Computed values

We ran DFT (PBE) on PZT 50/50 (Pb2ZrTiO6) (P4mm, no. 99) and found that its unit-cell volume is 142.7 Å³, its number of atoms in the cell is 10 and its volume per atom is 14.27 Å³.
When Rb3NaPa3Se8 (R-3m) is calculated with r2SCAN+rVV10, the unit cell volume (hexagonal axes, Z = 3) is 1485 Å³.